DD-RSH-CAM gives a Be self-interstitial in BeMgO2 (Pna21, #33) (remark: further charges may be stable) a (+/2+) CTL above the VBM of 6.97 eV, a (+/2+) CTL below the CBM of 1.73 eV, a (0/+) CTL above the VBM of 7.06 eV and a (0/+) CTL below the CBM of 1.64 eV.
r²SCAN gives Pt5CoFe2 (Pbam, #55) a magnetic moment on the iron atom of 3.47 μ_B and a magnetic moment on the cobalt atom of 2.14 μ_B.
r²SCAN gives Ag2Ba6N (P21/c, #14) a number of interstitial electrons per formula unit of 0.23.
r²SCAN+rVV10 with HSE06 band edges gives a Na antisite on the Sm site in SmNaSe2 (R-3m, #166) (optimal growth conditions for forming the defect) (remark: further charges may be stable) a formation energy with the Fermi level at midgap of 0.02 eV.
LDA predicts that the wurtsalt ZrZnN2(11-20) surface (4.9-Å-thick slab) (remark: doubtful: it includes the strain energy of another functional's geometry) has a surface energy γ of 1.82 J/m2.
r²SCAN+U predicts that NaUI4Cl2 (C2) has a largest local spin moment inside an integration sphere of 1.35 μ_B.
r²SCAN + spin-orbit coupling predicts that holes in CdKSb (P4/nmm, #129) (remark: The undoped crystal's own electrons and holes change the coefficient by 10 μV/K or more up to 10²⁰ per cm³ at 300 K, up to 10²⁰ at 600 K and up to 10²⁰ at 900 K, and the second set's often at heavier doping and lower temperature too. Those values, of which some even have their sign reversed, hang on the gap, and on giving electrons and holes the same relaxation time. r2SCAN usually makes a gap too narrow. HSE06 gives these bands a gap of 0.14 eV) has a peak thermoelectric power factor per relaxation time at 300 K of 5.1 ×10¹⁰ W/(m K² s), a peak thermoelectric power factor per relaxation time at 600 K of 18 ×10¹⁰ W/(m K² s) and a peak thermoelectric power factor per relaxation time at 900 K of 31 ×10¹⁰ W/(m K² s).
r²SCAN predicts that Ga3CuSc3 (C2/m, #12) (remark: metallic, and in good metals electrons carry most of the heat) has a κ_e (Wiedemann–Franz, 300 K) of 12 W/m-K, a ratio of bulk modulus to shear modulus of 1.64, a P-wave velocity V_P of 5.61 km/s, a shear-wave speed c_s of 3.26 km/s, a Debye sound velocity v_D of 3.61 km/s, a Debye temperature T_D of 407 K and a glass limit of κ_lat of 0.97 W/m-K.